First-principles data

r²SCAN predicts that Ca1 O6 Pd3 (Cmmm, orthorhombic) has a V/N of 11.6 A^3/atom.
r²SCAN gives Sr2Ag3Ge (Pmm2) a formation energy per atom of -0.35 eV/atom.
r²SCAN predicts that Ti3PdAl2 (Cmmm) has a PDOS(E_F) of titanium 3d orbitals per eV per atom of Ti of 0.69, a PDOS(E_F) of palladium 4d orbitals per eV per atom of Pd of 0.22 and a PDOS(E_F) of aluminum 3p orbitals per eV per atom of Al of 0.20.
r²SCAN+rVV10 with HSE06 band edges gives Ga vacancy in Ga2TeSe4 (I4/m) (remark: further charges may be stable) a (+/0) defect level above the top of the valence band of 0.15 eV, a (+/0) defect level below the bottom of the conduction band of 2.05 eV, a (0/−) defect level above the top of the valence band of 0.27 eV, a (0/−) defect level below the bottom of the conduction band of 1.93 eV, a (−/2−) defect level above the top of the valence band of 0.52 eV and a (−/2−) defect level below the bottom of the conduction band of 1.68 eV.
r²SCAN+rVV10 gives a-(HfO2)0.51(TiO2)0.35(ZrO2)0.14 (remark: a learned potential made the glass) an average BEC of Hf of 5.23 e, an average BEC of O of -2.55 e, an average BEC of Ti of 4.79 e and an average BEC of Zr of 5.35 e.
r²SCAN predicts that Y2Ni2Si3 (Cmcm) has a mean net atomic charge of Y from Bader analysis of 1.62 e, a mean net atomic charge of Ni from Bader analysis of -0.47 e and a mean net atomic charge of Si from Bader analysis of -0.77 e.
r²SCAN+rVV10 with HSE06 band edges predicts that Pnma SrCaGe(001) on I4/mmm Dy2O2Te(102) (remark: 4f levels left out) has a valence-band offset (SrCaGe minus Dy2O2Te) of 1.52 eV and a conduction-band offset (SrCaGe minus Dy2O2Te) of 0.712 eV.
rVV10 gives Mo3 S5 Se1 (R3, rhombohedral) an elastic stiffness coefficient c13 of 27.71 GPa, an elastic stiffness coefficient c33 of 41.62 GPa, an elastic stiffness coefficient c44 of 13.32 GPa and a Poisson's ratio from the Hill-averaged bulk and shear moduli of 0.247.
r²SCAN gives Ba4 In1 Zn2 (R-3m, rhombohedral) a zinc site moment of 0.17 μB and an indium site moment of -0.15 μB.
r²SCAN+rVV10 gives 2H-VTe2 (P63/mmc, hexagonal) a hydrostatic bulk modulus of 31.0 GPa.
r²SCAN+rVV10 shifted to the HSE06 gap gives LiTlTcCl6 (P-31c) a theoretical absorption onset relative to the band gap of 0.09 eV, an E_onset (direct absorption, α = 10/μm) of 2.81 eV, a direct contribution to the absorption coefficient at 589 nm of 0.00 per μm and a photovoltaic efficiency limit of a 0.5 μm film from direct optical transitions of 8.8 %.
G₀W₀@r²SCAN predicts that AlWO4 (C2/m) has a minimum over k of E_c(k) − E_v(k) in r2SCAN-based G0W0 of 2.73 eV and a lowest direct bandgap relative to the fundamental bandgap (one-shot GW from r2SCAN) of 0.05 eV.